Calculated properties

When K4Cu3F10 (I4/mmm) is calculated with r2SCAN+U, the unit cell volume (Z = 2) is 476.0 Å³ and the volume per atom is 14.00 Å³.

When YLaAl2O6 (P-3m1) is calculated with MACE-MPA-0 (machine-learned potential), the conventional cell volume (Z = 1) is 128.7 Å³ and the volume per atom is 12.87 Å³.

When trigonal ZnMg2As2 (P3m1) is calculated with PBEsol, the cell volume is 99.00 Å³, the number of atoms in the cell is 5 and the volume per atom is 19.80 Å³.

We ran PBEsol on cubic Cd4S3O (P-43m) and found that its unit cell volume (8 atoms) is 179.3 Å³ and its volume per atom is 22.41 Å³.

When SrPbNiWO6 (F-43m) is calculated with SCAN, the cell volume (40 atoms) is 490.4 Å³ and the volume per atom is 12.26 Å³.

We ran rVV10 on monoclinic SnZrS2Se2 (C2/m) and found that its unit cell volume (12 atoms) is 296.4 Å³ and its volume per atom is 24.70 Å³.

We ran PW91 on HfCu (Pm-3m) and found that its unit-cell volume is 34.06 Å³, its number of atoms in the cell is 2 and its volume per atom is 17.03 Å³.

When tetragonal In3Y2La (P4/mmm) is calculated with PBEsol, the unit cell volume is 160.6 Å³ and the number of atoms in the cell is 6.

When tetragonal Bi2Pt7PdP2 (I4/mmm) is calculated with r2SCAN, the volume of the unit cell (24 atoms) is 451.2 Å³.

When tetragonal Sn2AgHf (I-4m2) is calculated with r2SCAN, the unit-cell volume (Z = 2) is 169.4 Å³.

We ran PET-OMAD-S (machine-learned potential) on hexagonal LiLaSi (P6_3/mmc) and found that its unit-cell volume is 131.1 Å³, its number of atoms in the cell is 6 and its volume per atom is 21.84 Å³.

We ran r2SCAN on rhombohedral Ti2CAs (R-3m) and found that its conventional cell volume (hexagonal axes) is 160.7 Å³, its number of formula units Z is 3 and its volume per atom is 13.40 Å³.

We ran PBE on cubic NiSb (nickel monoantimonide) (F-43m) and found that its volume of the conventional unit cell is 185.1 Å³ and its number of atoms in the cell is 8.

We ran r2SCAN+rVV10 on orthorhombic SrFr2F4 (Pbam) and found that its cell volume V (14 atoms) is 340.6 Å³.

We ran r2SCAN on orthorhombic Ni2Mn2GeSi (Pmc2_1) and found that its volume of the conventional unit cell is 150.8 Å³, its number of formula units Z is 2 and its volume per atom is 12.57 Å³.

We ran r2SCAN on trigonal Zn3TeSe2 (P3m1) and found that its unit-cell volume is 295.6 Å³, its number of atoms in the cell is 12 and its volume per atom is 24.63 Å³.

We ran r2SCAN+D3(BJ) on SnSSe (Pm) and found that its unit cell volume is 296.5 Å³ and its number of formula units Z is 4.

We ran AM05+SOC on zinc-blende tin monocarbide and found that its unit-cell volume is 128.6 Å³ and its number of atoms in the cell is 8.

When TaNi5 (Cmmm) is calculated with r2SCAN, the volume of the conventional unit cell (Z = 2) is 137.9 Å³.

We ran MACE-MPA-0 (machine-learned potential) on rhombohedral Al4GaN3As2 (R3m) and found that its unit cell volume (hexagonal axes) is 457.4 Å³ and its number of formula units Z is 3.

When hexagonal CuYAs (P6_3/mmc) is calculated with PET-OMAD-S (machine-learned potential), the unit-cell volume (Z = 2) is 110.7 Å³ and the volume per atom is 18.45 Å³.

When cubic AgGaY2 (Fm-3m) is calculated with r2SCAN, the unit cell volume is 375.1 Å³, the number of formula units Z is 4 and the volume per atom is 23.45 Å³.

We ran PBE on AgAuTe4 (P2/c) and found that its conventional cell volume (12 atoms) is 353.4 Å³ and its volume per atom is 29.45 Å³.

We ran PBEsol on monoclinic Au4CdMg3Ba3 (Cm) and found that its volume of the unit cell (22 atoms) is 577.1 Å³.

We ran PBEsol on AuNiSn (P4/nmm) and found that its cell volume V (6 atoms) is 101.8 Å³.

When hexagonal MoSSe (P6_3mc) is calculated with MACE-MPA-0+D3(BJ) (machine-learned potential), the conventional cell volume (6 atoms) is 112.9 Å³.

We ran r2SCAN+rVV10 on P3Se4 (R-3m) and found that its unit-cell volume (hexagonal axes, Z = 3) is 429.1 Å³.

When tetragonal Ni3Ta is calculated with SCAN, the volume of the unit cell is 94.66 Å³, the number of atoms in the cell is 8 and the volume per atom is 11.83 Å³.

We ran r2SCAN+rVV10 on NaCl-type tin(II) sulfide and found that its conventional cell volume (Z = 4) is 193.6 Å³.

We ran PBE+D3(BJ) on wurtzite indium(III) arsenide (P6_3mc) and found that its volume of the unit cell is 114.3 Å³ and its number of atoms in the cell is 4.

When hexagonal MoHfN2 (P6_3/mmc) is calculated with HSE06, the conventional cell volume is 88.00 Å³ and the number of atoms in the cell is 8.

We ran OFR2 on Heusler AlRu2Ti (Fm-3m) and found that its volume of the conventional unit cell is 219.7 Å³ and its number of formula units Z is 4.